- ordered MgMo0.75W0.25N2 (Imm2): SevenNet-0 (machine-learned potential) formation enthalpy -0.81 eV atom⁻¹
- W3TcAs8 (C2/m): r²SCAN formation enthalpy -0.09 eV atom⁻¹
- ZnS (I4/m): WC (remark: doubtful: it includes the strain energy of another functional's geometry) formation enthalpy -0.69 eV atom⁻¹ [experiment: ZnS (phase not stated): formation enthalpy -48.5 kcal/mol (298 K)]
- V3TiC4 (Cmmm): PBEsol (remark: doubtful) formation enthalpy -0.64 eV atom⁻¹